Calculated properties

At the DFT-r2SCAN level, CoH6MgNa [P3m1] shows a volume of the unit cell of 113.4 Å³ and a number of formula units Z of 1.
According to DFT-r2SCAN, CrPdSe4 [Imma] has a volume of the unit cell of 523.0 Å³, a number of atoms in the cell of 24 and a volume per atom of 21.79 Å³.
At the DFT (LDA) level, Cd3S2Te [P3m1] shows a volume of the unit cell of 161.1 Å³, a number of formula units Z of 1 and a volume per atom of 26.85 Å³.
According to MACE-MPA-0 (machine-learned potential), Cd3SSe2 [R3] has a volume of the unit cell (hexagonal axes, Z = 6) of 1040 Å³ and a volume per atom of 28.90 Å³.
According to PET-OMAD-S (machine-learned potential), C2SiTa [R3m] has a volume of the unit cell (hexagonal axes) of 146.3 Å³, a number of atoms in the cell of 12 and a volume per atom of 12.19 Å³.
At the r²SCAN+D4 level, InP2Se6Tl [P-1] shows a volume of the unit cell of 543.6 Å³ and a number of formula units Z of 2.
At the DFT-r2SCAN level, Ca2FeO2F2 [I4/mmm] shows a volume of the unit cell of 178.8 Å³ and a number of formula units Z of 2.
According to MACE-MPA-0 (machine-learned potential), AgCl4Li3 [I-42m] has a volume of the unit cell (16 atoms) of 368.6 Å³.
At the DFT-PBE level, CrV [Pm-3m] shows a volume of the unit cell of 24.84 Å³, a number of atoms in the cell of 2 and a volume per atom of 12.42 Å³.
At the DFT-r2SCAN level, C2Nb2Ta [R-3m] shows a volume of the unit cell (hexagonal axes) of 193.3 Å³ and a number of atoms in the cell of 15.
According to r²SCAN+U, FeNiO6Sr2 [Fm-3m] has a volume of the unit cell of 448.4 Å³ and a number of atoms in the cell of 40.
At the DFT-HSE06 level, C7Si [R3m] shows a volume of the unit cell (hexagonal axes) of 161.2 Å³, a number of atoms in the cell of 24 and a volume per atom of 6.717 Å³.
According to PET-OMat-S+D3(BJ) (machine-learned potential), SbTaCl8 [Cmmm] has a volume of the unit cell of 545.4 Å³, a number of atoms in the cell of 20 and a volume per atom of 27.27 Å³.
At the DFT-PBEsol level, Hg2PbS6Sn3 [P-31m] shows a volume of the unit cell of 278.7 Å³, a number of formula units Z of 1 and a volume per atom of 23.23 Å³.
According to DFT-r2SCAN, Al4BPt [I4_1/amd] has a volume of the unit cell of 363.1 Å³ and a number of atoms in the cell of 24.
At the DFT-PBEsol level, K2HgSe2 [I4/mmm] shows a volume of the unit cell (Z = 2) of 371.2 Å³ and a volume per atom of 37.12 Å³.
According to GFN1-xTB (tight binding), Mo3S6Se4W2 [Cm] has a volume of the unit cell of 539.7 Å³, a number of atoms in the cell of 30 and a volume per atom of 17.99 Å³.
At the DFT-HSE06 level, AlBaGa2Zn2 [P-3m1] shows a volume of the unit cell of 132.1 Å³ and a number of formula units Z of 1.
At the DFT-HSE06 level, tetragonal inverse spinel Mg2O4Sn shows a volume of the unit cell of 321.7 Å³ and a number of formula units Z of 4.
At the r²SCAN+U level, NiO8P2SrZn [P-1] shows a volume of the unit cell of 306.3 Å³ and a number of atoms in the cell of 26.
According to DFT-PBEsol, cubic Laves phase LaNi2 has a volume of the unit cell (Z = 8) of 385.4 Å³.
According to optB86b-vdW, Al3RuSc4 [Im-3m] has a volume of the unit cell (16 atoms) of 291.9 Å³.
According to TM, DyH2 [Fm-3m] has a volume of the unit cell (12 atoms) of 145.1 Å³.
According to EAM (force field), Fe4Pd [I4/mmm] has a volume of the unit cell (10 atoms) of 121.8 Å³ and a volume per atom of 12.18 Å³.